DFT results

With hybrid DFT (HSE06), we obtain for HfMo2Se2Te4 (space group P3m1) (remark: doubtful: it includes the strain energy of another functional's geometry) a formation energy from the elements of -0.7 eV per atom.